ScLa<sub>2</sub> (space group I4/mmm, #139)
functional: DFT-LDA
volume of the conventional unit cell: 174.0 Å³
number of formula units Z: 2

ScPtZnAl (space group F-43m)
functional: r2SCAN meta-GGA
unit-cell volume (16 atoms): 254.4 Å³

Ta2CSe2 (space group C2/m)
functional: HSE06+D3(BJ)
cell volume: 162.0 Å³
number of formula units Z: 2

Re<sub>5</sub>CN (space group P-6m2, #187)
functional: r2SCAN meta-GGA
conventional cell volume (14 atoms): 167.2 Å³

Bi<sub>16</sub>CuZr<sub>15</sub>O<sub>56</sub> (space group P1, #1)
functional: r2SCAN meta-GGA
volume of the conventional unit cell (88 atoms): 1299 Å³

CuCd<sub>2</sub>GaSe<sub>4</sub> (space group I-42m, #121)
functional: PBEsol+D3(BJ)
unit cell volume: 383.0 Å³
number of atoms in the cell: 16
volume per atom: 23.94 Å³

Sc4SbS3 (space group Pmm2)
functional: r²SCAN+D3(BJ)-ATM
cell volume (Z = 1): 158.6 Å³
volume per atom: 19.82 Å³

Ce<sub>2</sub>(CN<sub>2</sub>)NBr (space group Cmmm, #65)
functional: r2SCAN meta-GGA
unit cell volume (28 atoms): 505.4 Å³

NaGaNpO<sub>5</sub> (space group C2/c, #15)
functional: r²SCAN+U
unit cell volume: 457.0 Å³
number of atoms in the cell: 32

Ba<sub>4</sub>GeO (space group I4mm, #107)
functional: r2SCAN meta-GGA
unit cell volume: 476.9 Å³
number of atoms in the cell: 12

Ga4TeSeS2 (space group P3m1)
functional: PBE+D3(BJ)
volume of the unit cell: 194.3 Å³
number of formula units Z: 1
volume per atom: 24.29 Å³

Zn(OH)<sub>2</sub>·H<sub>2</sub>O (space group Pna2<sub>1</sub>, #33)
functional: r²SCAN+rVV10
unit cell volume (Z = 4): 237.8 Å³
volume per atom: 7.430 Å³